Calculated properties

We ran r2SCAN + spin-orbit coupling on electrons as charge carriers in orthorhombic potassium pentasulfide (P2_12_12_1, No. 19) and found that its thermoelectric power (TEP) at 300 K with doping of 1e+18 per cubic centimetre is -594 uV/K, its thermoelectric power (TEP) at 300 K with doping of 1e+19 per cubic centimetre is -397 uV/K, its thermoelectric power (TEP) at 300 K with doping of 1e+20 per cubic centimetre is -212 uV/K and its thermoelectric power (TEP) at 300 K with doping of 1e+21 per cubic centimetre is -58 uV/K.

When the anti-Ruddlesden-Popper Ba4Sb2O (101) surface (I4/mmm, No. 139) (terminated by a half-occupied layer of BaO, with Ba beneath) is calculated with r2SCAN+rVV10, the Ba surface-atom displacement along the outward normal, referenced to the slab center is 0.03 Å and the O surface-atom displacement along the outward normal, referenced to the slab center is -0.22 Å.

We ran r2SCAN on monoclinic Sc6SiSe3S2 (C2/m, No. 12) and found that its volume per atom is 19.6 Å3/atom.

We ran optPBE-vdW on the tetragonal CaTaGe (101) surface (P4/nmm, No. 129) (14.3 Å film) and found that its WF is 2.83 eV.

When 3R-Lu2CCl2 is calculated with r2SCAN+rVV10, the distance to the convex hull is 0.0 meV per atom, the E_coh is 5.78 eV atom⁻¹ and the calculated density is 7.18 g/cc.

When CaY2Se3 (P-3m1) is calculated with r2SCAN, the stiffness coefficient c11 is 113 GPa, the stiffness coefficient c12 is 46.0 GPa, the stiffness coefficient c13 is 50.5 GPa, the stiffness coefficient c33 is 109 GPa, the stiffness coefficient c44 is 56.1 GPa and the stiffness coefficient c14 is 24.5 GPa.

We ran r2SCAN+U on triclinic MgMnF5 (P-1, No. 2) and found that its shear modulus G is 38 GPa and its Young's modulus (Y) is 95 GPa.

When cubic Co8Si15P (F-43m, No. 216) (no spin) is calculated with r2SCAN, the volume per atom is 12.5 Å3/atom.